Within r2SCAN meta-GGA, RbV₂IO₈ in No. 12 is found to have a hole effective mass along the b axis of 1.9 m0, a m_h* (2° from a*) of 3.0 m0 and a hole effective mass at 2° from the c axis of 16 m0. Within r²SCAN+U, ZrMoO₄ in No. 12 is found to have a hole effective mass at 10° from the c axis of 1.5 m0, a hole effective mass along the b axis of 4.0 m0 and a m_h* (10° from a*) of 4.5 m0.